InS3Y in Ama2, No. 40 | r2SCAN and r2SCAN+rVV10 | highest polar longitudinal frequency 388 cm-1
NiO8Ta2Zn2 in C2/c, No. 15 | r2SCAN+U and HSE06 | highest polar longitudinal frequency 848 cm-1
calcium zincate (CaZn2(OH)6·2H2O) | r²SCAN | highest polar longitudinal frequency 3787 cm-1
SrFe2(P2O7)2 in P-1 | r2SCAN+U and HSE06 | highest polar longitudinal frequency 1276 cm-1
MnPt3O8 in R-3m | r2SCAN+rVV10 and HSE06 | highest polar longitudinal frequency 667 cm-1
wurtzite LaN in P63mc | r²SCAN | highest polar longitudinal frequency 539 cm-1
Cd4SSe2Te in I-42m, No. 121 | r2SCAN and r2SCAN+rVV10 | highest polar longitudinal frequency 285 cm-1
ordered In0.25Ga0.75Se in P63mc, No. 186 | r2SCAN and r2SCAN+rVV10 | highest polar longitudinal frequency 303 cm-1